1. ZnInGaO4 [Cmcm], (010) surface, ending in half a plane of In2O4 over ZnGa: r²SCAN outward shift δz of outer In atoms with respect to mid-slab -0.89 Å
2. Ca$_9$O$_2$F$_{14}$ [P-3], 300 K: r²SCAN median mean free path (MFP) of heat-conducting phonons 20 nm, median phonon group velocity (heat-carrying modes) 3.3 km/s, median τ$_{ph}$ (heat carriers) 4.4 ps
3. BaCu2O4 [I41/a], at 300 K: r²SCAN lattice thermal conductivity κ$_L$ of an individual 100 nm crystallite along the a axis 5.0 W/mK, lattice contribution to the thermal conductivity along b within one grain of size 100 nm 5.0 W/mK, lattice contribution to the thermal conductivity along c within one grain of size 100 nm 4.6 W/mK
4. lanthanum copper zirconium nitride LaCuZr$_2$N$_4$ [Cmcm], (001) facet, half a plane of LaCuN termination above N, from the bulk band edges: HSE conduction band minimum below the vacuum level 2.63 eV
5. n = 2 Ruddlesden–Popper Sr$_3$Ti$_2$O$_7$: BLYP ΔE$_f$ -3.22 eV atom⁻¹
6. FeSbO$_4$(010) slab [Cmmm], O termination above FeSbO$_2$, from the bulk band edges: r²SCAN+U E$_{vac}$ − E$_{VBM}$ 8.06 eV
7. Ta3N5 [Cmcm], Fe on Ta's site, site 8f at 0 0.13 0.56: r²SCAN with HSE06 band edges (remark: further charges may be stable) number of unpaired electrons in the +2 charge state 3, number of unpaired electrons in the -1 charge state 4, number of unpaired electrons in the -2 charge state 5, number of unpaired electrons in the -3 charge state 4
8. intermetallic Ir$_3$RhAl$_6$ [P3m1], neutral Rh-on-Al antisite (site 5 of 6), 30-atom simulation cell, with respect to the elemental phases: DFT-LDA (remark: doubtful: it includes the strain energy of another functional's geometry) ΔE$_f$ 2.31 eV
9. gallium vanadium oxide Ga$_3$VO$_6$ [C2/c]: r²SCAN+U largest site-resolved magnetic moment 1.50 μB, saturation magnetic polarisation J$_s$ 0.00 T, energy of the lowest non-ferromagnetic order relative to the ferromagnetic state -43 meV per magnetic atom
10. ordered Cs$_{0.5}$Rb$_{0.5}$I [P-6m2]: r²SCAN mean electronic dielectric constant ε$_∞$ 2.646, n$_{avg}$ (long-wavelength limit, mean over directions) 1.627, birefringence Δn (n$_e$ − n$_o$) 0.043
11. lithium gallium bromide Li$_4$GaBr$_5$ [I4/m]: HSE calculated smallest valence-to-conduction band gap at the same k-point 3.422 eV
12. lecontite (NH$_4$NaSO$_4$·2H$_2$O): r²SCAN n$_a$ 1.454, refractive index for light polarized along the b axis 1.477, index of refraction for c-polarized light 1.478; vs measured: refractive index 1.44 (lecontite, at 589 nm, least principal value), refractive index 1.452 (lecontite, at 589 nm, middle principal value)
13. intermetallic CaLa$_4$Co [P2$_1$/m]: r²SCAN calculated bandgap energy 0.00 eV
14. LaGaO3/KTaO3 on LaGaO3(001): a dielectric-dependent hybrid + spin-orbit coupling (remark: this method failed a lab check: barrier for electrons) conduction band offset ΔE$_c$ (positive if lower in LaGaO$_3$) -2.087 eV
15. Cs$_4$MnAs$_2$S$_8$(001) slab [P-1], Cs termination above 2 S, from the bulk band edges: HSE E$_{vac}$ − E$_{VBM}$ 4.08 eV
16. Rh5GeSi2 [Pbam]: r²SCAN L* 79, CIE a* 0.00, CIELAB b* (+ yellow, − blue) 3, metric chroma C*$_{ab}$ 3